Computed values

compound, space group, method, result
C18H12N2O2, P-1, HSE06+D3(BJ), conventional cell volume 326.1 Å³; number of atoms in the cell 34
Fe14CoCd, Cmmm, DFT-PBEsol, conventional cell volume 366.4 Å³; number of atoms in the cell 32
NbPdGe, P63/mmc, optB86b-vdW, conventional cell volume 94.80 Å³; number of formula units Z 2; volume per atom 15.80 Å³
SnWTe8, P422, optB88-vdW, conventional cell volume (Z = 1) 360.1 Å³
BaCu3O4, Cmmm, MACE-MPA-0 (machine-learned potential), conventional cell volume 250.2 Å³; number of formula units Z 2
InGa2As3, Imm2, SevenNet-l3i5 (machine-learned potential), conventional cell volume (Z = 2) 307.9 Å³
MgHfRh4Zn2, P4/mmm, DFT-r2SCAN, conventional cell volume (8 atoms) 116.2 Å³
Ni3Zn3Sn2, Pmm2, DFT-PBE, conventional cell volume (Z = 1) 121.1 Å³; volume per atom 15.14 Å³
LaPa3O4, Pm-3m, DFT-r2SCAN, conventional cell volume (Z = 1) 122.1 Å³
Ba3CdInSb4, Cm, DFT-PBE, conventional cell volume 657.2 Å³; number of atoms in the cell 18
LaPt2Ni, P4/mmm, DFT-r2SCAN, conventional cell volume 70.78 Å³; number of formula units Z 1
RbPtTl, P4/nmm, DFT-r2SCAN, conventional cell volume 215.7 Å³; number of formula units Z 2
In3P2Sb, Imm2, DFT-PBEsol, conventional cell volume (Z = 2) 338.2 Å³
Zr2Br3Cl, Pm, r²SCAN+rVV10, conventional cell volume 295.0 Å³; number of atoms in the cell 12; volume per atom 24.58 Å³
ZnAlAsS, Pmn21, DFT-HSE06, conventional cell volume (Z = 2) 171.4 Å³; volume per atom 21.42 Å³
VRu3Te6, R-3, DFT-r2SCAN, "conventional cell volume (hexagonal axes, 30 atoms) 675.6 Å³; volume per atom 22.52 Å³"
Ba2BiVN4, P4mm, DFT-r2SCAN, conventional cell volume 144.3 Å³; number of atoms in the cell 8
Hf6CoSb2, P-62m, DFT-r2SCAN, conventional cell volume 183.6 Å³; number of atoms in the cell 9; volume per atom 20.40 Å³
CaPd2As2, I4/mmm, DFT-PBEsol, conventional cell volume (10 atoms) 186.4 Å³
Ti5Ta, Amm2, EAM (force field), conventional cell volume 213.6 Å³; number of formula units Z 2
Ti4O5, I4/m, DFT-r2SCAN, conventional cell volume (Z = 2) 180.2 Å³
Nb3CrC2, Cm, PET-OMat-S (machine-learned potential), conventional cell volume 159.2 Å³; number of atoms in the cell 12
RuCuBe2, P4/mmm, DFT-r2SCAN, conventional cell volume 41.04 Å³; number of atoms in the cell 4
W6Ag, Fmmm, DFT-PBE, conventional cell volume 460.5 Å³; number of atoms in the cell 28; volume per atom 16.45 Å³
Cs4SeS5, Cm, DFT-PBEsol, conventional cell volume 664.0 Å³; number of atoms in the cell 20; volume per atom 33.20 Å³
Ba4SiGe3N8, P-4, DFT-r2SCAN, conventional cell volume 247.3 Å³; number of formula units Z 1
RhGa2O6, Pnnm, DFT-PBEsol, conventional cell volume 190.6 Å³; number of atoms in the cell 18
Cu8Sn, I4/mmm, DFT-r2SCAN, conventional cell volume (18 atoms) 226.5 Å³
NaLiRaSnSe4, I-4, r²SCAN+D3(BJ), conventional cell volume 461.2 Å³; number of formula units Z 2
HgAl4Sb4Te, Cm, PET-OMAD-S (machine-learned potential), conventional cell volume 601.6 Å³; number of formula units Z 2
Hf3ZrO8, P-4m2, MACE-MPA-0 (machine-learned potential), conventional cell volume 136.8 Å³; number of formula units Z 1; volume per atom 11.40 Å³
TaS2IBr, P-1, vdW-DF3-opt2, conventional cell volume 262.2 Å³; number of atoms in the cell 10; volume per atom 26.22 Å³